Computed values

Crystal & Symmetry & Method & Result \\
\hline
Na2InSbCl6 & R3 & r²SCAN+rVV10 & cell volume per atom 27.8 A^3/atom \\
LaY4Al2 & R-3m & DFT (r2SCAN) & shear modulus of elasticity 27.7 GPa; tensile modulus 69.9 GPa; Poisson's ratio 0.26; mass density 4.57 g/cc; modulus of hydrostatic compression 48.8 GPa; Ranganathan–Ostoja-Starzewski anisotropy index 1.7 \\